{"compound": "TiHfCAs", "space_group": "No. 187", "method": "DFT-PBEsol", "minimum optical phonon frequency ω_min at the Γ point (imaginary modes negative) [cm-1]": 85.91, "phonon-limited basal-plane resistivity at room temperature [μΩ·cm]": 47.77, "c-axis ρe-ph at room temperature [μΩ·cm]": 43.72, "electron-phonon coupling constant λ": 0.805, "electron MFP at room temperature [nm]": 3.039}
{"compound": "La2IrSn", "space_group": "No. 63", "method": "DFT-r2SCAN", "volume-normalized absorption cross section of a small nanosphere in water (400–700 nm) [μm²/μm³]": 15, "volume-normalized absorption cross section of a small nanosphere in water (700–1350 nm) [μm²/μm³]": 7.0}
{"compound": "Ti2VCuN", "space_group": "No. 123", "method": "DFT-r2SCAN", "volume per atom [Å3/atom]": 12.9}
{"compound": "La3NiIr2Zn3", "space_group": "P-62m", "method": "DFT-r2SCAN", "elastic tensor component C11 [GPa]": 81.4, "elastic tensor component C12 [GPa]": 79.2, "elastic tensor component C13 [GPa]": 80.5, "elastic tensor component C33 [GPa]": 144, "elastic tensor component C44 [GPa]": 42.9}